crystal	method	remark	low-frequency dielectric constant
amorphous Ta87Ti7Ga6 oxide	DFT-r2SCAN	a learned potential made the glass	17.039